DFT (r2SCAN) predicts that LaSn2Ge (space group P4/mmm) has a unscreened plasma energy of free electrons of 6.94 eV, a least unscreened plasma energy over polarisations of 6.73 eV, a lowest plasmon of 14.00 eV, a plasmonic quality −ε1/ε2 at 633 nm of 0.70, a sunlight absorbed by an opaque piece of 25 % and a daylight through a 10 nm film of 19 %.

DFT (r2SCAN) predicts that LaNiCu (space group C2/m) has a unscreened plasma energy of free electrons of 3.59 eV, a least unscreened plasma energy over polarisations of 3.22 eV, a lowest plasmon of 11.20 eV, a plasmonic quality −ε1/ε2 at 633 nm of 0.05, a sunlight absorbed by an opaque piece of 41 % and a daylight through a 10 nm film of 23 %.

DFT (r2SCAN) gives trigonal Ag1 B1 Zr1 (space group P3̄m1) a unscreened plasma energy of free electrons of 2.77 eV, a least unscreened plasma energy over polarisations of 2.07 eV, a lowest plasmon of 15.83 eV, a plasmonic quality −ε1/ε2 at 633 nm of 0.52, a sunlight absorbed by an opaque piece of 41 % and a daylight through a 10 nm film of 34 %.

DFT (r2SCAN) predicts that MgIr5Ga4 (space group P4/mmm) has a unscreened plasma energy of free electrons of 5.06 eV, a least unscreened plasma energy over polarisations of 4.59 eV, a lowest plasmon of 19.85 eV, a sunlight absorbed by an opaque piece of 46 %, a daylight through a 10 nm film of 29 % and a width of hyperbolic range of 0.00 eV.

DFT (r2SCAN) predicts that tetragonal Ge2 Sc1 Zr2 (space group P4/mbm) has a unscreened plasma energy of free electrons of 2.41 eV, a least unscreened plasma energy over polarisations of 2.23 eV, a lowest plasmon of 16.96 eV, a sunlight absorbed by an opaque piece of 49 %, a daylight through a 10 nm film of 25 % and a width of hyperbolic range of 0.00 eV.

DFT (r2SCAN) predicts that cubic Ag2 Au1 In1 (space group F4̄3m) has a unscreened plasma energy of free electrons of 8.40 eV, a plasmonic quality −ε1/ε2 at 633 nm of 1.4, a sunlight absorbed by an opaque piece of 21 %, a daylight through a 10 nm film of 38 % and a mean interband ε2 from 800 to 2500 nm of 21.

DFT (r2SCAN) predicts that tetragonal Os1 Ta5 Tc4 (space group P4/mmm) has a unscreened plasma energy of free electrons of 4.47 eV, a least unscreened plasma energy over polarisations of 3.71 eV, a lowest plasmon of 15.91 eV, a sunlight absorbed by an opaque piece of 44 %, a daylight through a 10 nm film of 9 % and a width of hyperbolic range of 0.00 eV.

DFT (r2SCAN) gives CaPt2GeSi (space group P4/nmm) a unscreened plasma energy of free electrons of 4.83 eV, a least unscreened plasma energy over polarisations of 2.27 eV, a lowest plasmon of 16.42 eV, a plasmonic quality −ε1/ε2 at 633 nm of 0.65, a sunlight absorbed by an opaque piece of 36 % and a daylight through a 10 nm film of 38 %.